DFT results

Q: What does HSE06 give for trigonal AsCsHNa (space group P3m1)?
A: The computed smallest valence-to-conduction band separation at the same k-point is 1.87 eV and the computed fundamental gap including spin–orbit effects is 1.62 eV.

Task: estimate the HSE06 result for rhombohedral NpO8P2Pb (space group R-3).
Answer: computed smallest valence-to-conduction band separation at the same k-point 4.02 eV

Q: What does HSE06 give for monoclinic FrLiSO3·2H2O (space group Cm)?
A: The computed smallest valence-to-conduction band separation at the same k-point is 6.05 eV, the computed fundamental gap including spin–orbit effects is 5.54 eV and the computed smallest same-k valence-to-conduction gap with SOC is 6.04 eV.

Q: What does HSE06 give for Rb4P2Se9 (space group C2/c)?
A: The computed smallest valence-to-conduction band separation at the same k-point is 2.38 eV.

Q: What does HSE06 give for monoclinic IrNaO8S2 (space group C2/m)?
A: The computed smallest valence-to-conduction band separation at the same k-point is 3.74 eV, the computed fundamental gap including spin–orbit effects is 3.71 eV and the computed smallest same-k valence-to-conduction gap with SOC is 3.71 eV.

Q: What does HSE06 give for monoclinic lanthanum protactinium nitride LaPa3N6 (space group P21/m)?
A: The computed smallest valence-to-conduction band separation at the same k-point is 2.00 eV, the computed fundamental gap including spin–orbit effects is 1.64 eV and the computed smallest same-k valence-to-conduction gap with SOC is 1.97 eV.

Task: estimate the HSE06 result for Bi3Al5O12 (space group Ia-3d).
Answer: computed smallest valence-to-conduction band separation at the same k-point 4.62 eV, volumetric mass density 6.89 g cm⁻³ and formation energy with respect to competing phases 70 meV atom⁻¹

Q: What does HSE06 give for orthorhombic cesium lithium copper chloride CsLiCu2Cl4 (space group I222)?
A: The computed smallest valence-to-conduction band separation at the same k-point is 4.66 eV and the computed fundamental gap including spin–orbit effects is 3.95 eV.

Task: estimate the HSE06 result for CdInBr3 (space group Pnma).
Answer: computed smallest valence-to-conduction band separation at the same k-point 1.92 eV and computed fundamental gap including spin–orbit effects 1.82 eV

Q: What does HSE06 give for tetragonal magnesium mercury zinc selenide MgHgZn2Se4 (space group I-42m)?
A: The computed smallest valence-to-conduction band separation at the same k-point is 1.98 eV.

Q: What does HSE06 give for tetragonal calcium arsenide CaAs4 (space group P41212)?
A: The computed smallest valence-to-conduction band separation at the same k-point is 1.78 eV and the computed fundamental gap including spin–orbit effects is 1.72 eV.

Task: estimate the HSE06 result for monoclinic potassium copper rhodium bromide KCuRhBr6 (space group C2).
Answer: computed smallest valence-to-conduction band separation at the same k-point 1.84 eV

Task: estimate the HSE06 result for MgCd2Se3 (space group Cmc21).
Answer: computed smallest valence-to-conduction band separation at the same k-point 2.23 eV, volumetric mass density 4.80 g cm⁻³ and formation energy with respect to competing phases 2 meV atom⁻¹

Task: estimate the HSE06 result for tetragonal Ag2BGaSe4 (space group I-4).
Answer: computed smallest valence-to-conduction band separation at the same k-point 1.99 eV and computed fundamental gap including spin–orbit effects 1.94 eV

Q: What does r2SCAN+rVV10 give for Al3AsS3 (space group Cm)?
A: The computed smallest valence-to-conduction band separation at the same k-point is 1.79 eV.

Task: estimate the HSE06 result for monoclinic sodium lithium palladium fluoride NaLiPdF5 (space group C2/c).
Answer: computed smallest valence-to-conduction band separation at the same k-point 2.87 eV